r2SCAN+U run on NiCr5O9 [No. 147] finished: largest spin moment within a sphere = 2.42 μB
HSEsol run on B2 TiOs finished: energy of formation = -0.92 eV per atom
r2SCAN+U run on CuFeO(PO4) [No. 62] finished: bulk modulus = 152 GPa
DFT-r2SCAN run on YFe2Si2B [No. 123] finished: reflectance (450 nm) = 40 %, reflectance (550 nm) = 43 %, reflectance (633 nm) = 49 %, reflectance (650 nm) = 49 %